Calculated properties

* AlBS3 (space group #9): r2SCAN density 2.43 g/cm³, energy above competing phases 105 meV/atom, cohesive energy 4.50 eV/atom
* CSe2 (space group #205): vdW-DF2 calculated smallest direct gap 2.409 eV
* Y3CuIn3Ge2 (space group P-62m): r2SCAN nearest neighbours (Cu–In) 2.76 Å, nearest neighbours (In–Ge) 2.85 Å, nearest neighbours (Y–Cu) 2.96 Å
* WAl5 (space group #182), p-type transport: r2SCAN + spin-orbit coupling (remark: The undoped crystal's own electrons and holes change the coefficient by 10 μV/K or more up to 10²¹ per cm³ at 300 K, up to 10²¹ at 600 K and up to 10²¹ at 900 K, and the second set's often at heavier doping and lower temperature too. Those values, of which some even have their sign reversed, hang on the overlap, and on giving electrons and holes the same relaxation time. HSE06 gives these bands no gap) Seebeck coefficient at 900 K (doping 1e+18 per cm³) -5 μV/K, Seebeck coefficient at 900 K (doping 1e+19 per cm³) -5 μV/K, Seebeck coefficient at 900 K (doping 1e+20 per cm³) -5 μV/K, Seebeck coefficient at 900 K (doping 1e+21 per cm³) -6 μV/K
* Tl2(BF4)F4 (space group #21): r2SCAN states at Fermi level with spin-orbit coupling 0.14 per eV per atom
* Ca2Ga2Se2S3 (space group #164), CB electrons: r2SCAN + spin-orbit coupling highest power factor over relaxation time (300 K) 2.4 ×10¹⁰ W/(m K² s), highest power factor over relaxation time (600 K) 5.9 ×10¹⁰ W/(m K² s), highest power factor over relaxation time (900 K) 9.2 ×10¹⁰ W/(m K² s)
* TiV2NiSi2 (space group #166): r2SCAN volume 15.5 Å³ per atom
* Al3Sc(111) on AlF3(11−20) (rhombohedral trifluoride structure): r2SCAN+rVV10 (remark: this method failed a lab check: a work of adhesion's change between two substrates) work of separation 0.380 J/m², work of adhesion (at most twice the metal's surface energy) 0.382 J/m², contact angle 138 degrees
* K2GeSe4 (space group P21/c): HSE06 calculated band gap 2.72 eV
* film of cubic rubidium hexachlorotellurate (111) on rhombohedral Sb2TeSe2(0001): r2SCAN+rVV10 work of separation 0.226 J/m², shortest distance across 3.67 Å
* NbRh (space group #123), Rh 3d core level, reference: rhodium, in space group 225: r2SCAN binding energy from the Fermi level 307.15 eV, binding energy shift -0.05 eV, initial state part of the shift -0.29 eV, screening part of the shift 0.24 eV
* Ba4TeSeI2 (space group #10): r2SCAN+rVV10 rms displacement along one axis at 0 K (Ba) 0.043 Å, rms displacement along one axis at 0 K (Te) 0.041 Å, rms displacement along one axis at 0 K (Se) 0.047 Å, rms displacement along one axis at 0 K (I) 0.045 Å
* PtAu2F6 (space group #14): HSE06 + spin-orbit coupling undoped conductivity over relaxation time (best conducting, 900 K) 0.0036 ×10¹⁸ per Ω m s, undoped conductivity over relaxation time (second, 900 K) 0.00069 ×10¹⁸ per Ω m s, undoped conductivity over relaxation time (third, 900 K) 0.00014 ×10¹⁸ per Ω m s
* CaY2S3 (space group #71): r2SCAN daylight through a 10 nm film 87 %, width of hyperbolic range 0.00 eV, mean interband ε2 from 800 to 2500 nm 10
* RbBa2MnCl8 (space group P-1): r2SCAN+U+rVV10 shifted to the HSE06 gap refractive index at long wavelengths 1.83, electronic permittivity 3.36, refractive index at 589 nm 2.00, birefringence at long wavelengths 0.191, birefringence at 589 nm 0.693, onset of direct absorption at 1 per μm 1.89 eV
* (1 1 0)-oriented antifluorite Rb2Se surface, terminated by Rb2Se over Rb2Se, from the bulk band edges: HSE06 surface ionization energy 4.10 eV